Within DFT (r2SCAN), Zr5InGa2 intermetallic (I4/mcm, tetragonal) is found to have a magnon bandwidth of 544 meV. Within r²SCAN+U, Cs3Eu4Cl12 (cesium europium chloride) (Im-3, cubic) is found to have a magnon bandwidth of 0.52 meV.